First-principles data

compound	symmetry	theory	mean distance from the Sn site to its 6 nearest neighbours [Å]
monoclinic Hf$_{2}$Se$_{8}$SnZr	C2/m, #12	r²SCAN+rVV10	2.717